Formula; Symmetry; Theory; Cell volume (Z = 1) [Å³]
Pd2In3; P-3m1; MACE-MPA-0 (machine-learned potential); 103.2